Simulation summary

RbFeMo2O8 (P-3m1) by optB88-vdW => conventional cell volume (Z = 1) 209.0 Å³, volume per atom 17.42 Å³
rhombohedral NaHS (sodium sulfhydrate) (No. 160) by r2SCAN => conventional cell volume (hexagonal axes) 152.5 Å³, number of atoms in the cell 9
monoclinic TlCr$_{5}$Te$_{8}$ (No. 12) by PBE => conventional cell volume (Z = 2) 751.0 Å³
orthorhombic Au$_{3}$InBiSb (No. 38) by PBEsol => conventional cell volume (Z = 4) 561.6 Å³
monoclinic ZrBr (zirconium(I) bromide) (No. 11) by PBE => conventional cell volume 326.6 Å³, number of atoms in the cell 12, volume per atom 27.22 Å³
AuAlS2 (I-42d) by r2SCAN => conventional cell volume (Z = 4) 333.1 Å³
B20 PtAl by vdW-DF2 => conventional cell volume (8 atoms) 127.7 Å³
tetragonal ZrAlC$_{2}$ (No. 123) by r2SCAN-L => conventional cell volume 46.76 Å³, number of atoms in the cell 4, volume per atom 11.69 Å³
ThSbTe (Immm) by r2SCAN+D4 => conventional cell volume 393.0 Å³, number of atoms in the cell 12
orthorhombic Sr$_{2}$Mg$_{4}$BiSb$_{3}$ (No. 38) by r2SCAN => conventional cell volume (Z = 2) 597.1 Å³
tetragonal Ta$_{2}$Cu (No. 123) by PET-OMat-S (machine-learned potential) => conventional cell volume (3 atoms) 54.16 Å³, volume per atom 18.05 Å³
cubic ZrW$_{2}$O$_{8}$ (zirconium tungstate) (No. 198) by r2SCAN => conventional cell volume 781.0 Å³, number of atoms in the cell 44
trigonal Cu$_{2}$FeAlO$_{4}$ (No. 162) by MACE-MPA-0 (machine-learned potential) => conventional cell volume 269.0 Å³, number of atoms in the cell 24, volume per atom 11.21 Å³
triclinic MnFe$_{2}$NbO$_{6}$ (No. 1) by r2SCAN => conventional cell volume 109.0 Å³, number of formula units Z 1, volume per atom 10.90 Å³
triclinic Fe$_{4}$As$_{4}$TeSe$_{3}$ (No. 1) by r2SCAN => conventional cell volume 196.4 Å³, number of formula units Z 1
AlCoTeSe (P3m1) by LDA => conventional cell volume (Z = 1) 71.89 Å³
cubic Sr$_{3}$Ta$_{4}$O$_{12}$ (No. 204) by r2SCAN => conventional cell volume 509.6 Å³, number of formula units Z 2, volume per atom 13.41 Å³
orthorhombic Lu$_{2}$Rh$_{3}$Ge (No. 63) by r2SCAN => conventional cell volume (24 atoms) 409.2 Å³, volume per atom 17.05 Å³
orthorhombic RbKCdSi (No. 38) by r2SCAN => conventional cell volume 560.3 Å³, number of formula units Z 4
tetragonal PbHgTe$_{2}$ (No. 123) by PBEsol => conventional cell volume (4 atoms) 121.6 Å³
Mg6CdZnSe8 (C2/m) by LDA => conventional cell volume 645.1 Å³, number of atoms in the cell 32
tetragonal Pt$_{2}$CuAl (No. 123) by AM05 => conventional cell volume 54.18 Å³, number of atoms in the cell 4
tetragonal platinous sulfide by MACE-MPA-0 (a learned potential that was trained on PBE), at its own relaxed structure and not DFT's => conventional cell volume 76.32 Å³, number of atoms in the cell 4
rhombohedral Li$_{2}$FePuO$_{6}$ (No. 146) by r2SCAN+U => conventional cell volume (hexagonal axes) 320.1 Å³, number of formula units Z 3